DFT results

Q: What does GGA-PBEsol give for EuIn₂Si₂ in P4mm, No. 99?
A: The unit cell volume is 136.5 Å³ and the number of formula units Z is 1.

Task: estimate the GGA-PBEsol result for RuCo₃Si₄ in R3, No. 146.
Answer: unit cell volume (hexagonal axes) 269.5 Å³, number of atoms in the cell 24 and volume per atom 11.23 Å³

Q: What does MACE-MPA-0 (machine-learned potential) give for ScBiO3 in C2/m?
A: The unit cell volume is 295.1 Å³ and the number of atoms in the cell is 20.

Q: What does r²SCAN give for Mn3Rh5B2 in P4/mbm?
A: The unit cell volume is 252.6 Å³ and the number of formula units Z is 2.

Q: What does r²SCAN give for Co₃Ni₅Ge₂Si₂ in P3m1, No. 156?
A: The unit cell volume (Z = 1) is 131.3 Å³.

Q: What does rev-vdW-DF2 give for ZrSnS₄ in C2/m, No. 12?
A: The unit cell volume is 274.8 Å³ and the number of formula units Z is 2.

Q: What does r²SCAN give for K₃AlSb₂ in Ibam, No. 72?
A: The unit cell volume (24 atoms) is 907.0 Å³.

Task: estimate the r²SCAN+rVV10 result for C₆H₂₀N₂S₆ in P2/c, No. 13.
Answer: unit cell volume 739.8 Å³, number of formula units Z 2 and volume per atom 10.88 Å³

Task: estimate the CHGNet 0.3.0 (machine-learned potential) result for AgZnVO₄ in I4̄, No. 82.
Answer: unit cell volume (Z = 2) 225.5 Å³

Q: What does LDA give for Ga₂BN₂Sb in P3m1, No. 156?
A: The unit cell volume (6 atoms) is 80.91 Å³.

Q: What does r²SCAN+rVV10 give for Cs₂NaSbCl₆ double perovskite in Fm3̄m, No. 225?
A: The unit cell volume (40 atoms) is 1216 Å³.

Q: What does r²SCAN give for Zn₆Te₅S in P31m, No. 157?
A: The unit cell volume (12 atoms) is 322.9 Å³.

Q: What does GGA-PBE give for DyMn₉Ge₂ in I4₁/amd, No. 141?
A: The unit cell volume (48 atoms) is 627.8 Å³.

Task: estimate the r²SCAN result for Ti₂Ru₂NiCuAl₂ in P4̄m2, No. 115.
Answer: unit cell volume (8 atoms) 107.7 Å³ and volume per atom 13.46 Å³

Task: estimate the GGA-PBE result for Pt₃Bi₂Se₂ in I2₁3, No. 199.
Answer: unit cell volume 650.9 Å³, number of formula units Z 4 and volume per atom 23.25 Å³

Task: estimate the r²SCAN+rVV10 result for Zr₂N in P4₂/mnm, No. 136.
Answer: unit cell volume 96.24 Å³ and number of formula units Z 2

Q: What does r²SCAN give for Si₇Se₁₂S₂ in I4̄, No. 82?
A: The unit cell volume is 1838 Å³ and the number of formula units Z is 2.

Task: estimate the HSE06+D3(BJ) result for GaIBr in C2/m, No. 12.
Answer: unit cell volume (12 atoms) 427.7 Å³ and volume per atom 35.64 Å³

Q: What does MACE-MPA-0 (machine-learned potential) give for tantalum pentoxide in C2/m, No. 12?
A: The unit cell volume (14 atoms) is 263.7 Å³.

Task: estimate the MS-B86bl result for A15 tungsten.
Answer: unit cell volume 128.2 Å³ and number of atoms in the cell 8

Q: What does SCAN give for CsNaH2 in R3m?
A: The unit cell volume (hexagonal axes) is 261.1 Å³ and the number of formula units Z is 3.

Q: What does r²SCAN give for BaMg₂AgSi in I4mm, No. 107?
A: The unit cell volume is 252.4 Å³ and the number of atoms in the cell is 10.

Q: What does r²SCAN give for Au4Ag3CdIn in Cm?
A: The unit cell volume is 325.3 Å³ and the number of atoms in the cell is 18.

Q: What does GGA-PBEsol give for Ag₂HfSeO₆ in R3, No. 146?
A: The unit cell volume (hexagonal axes) is 382.9 Å³ and the number of formula units Z is 3.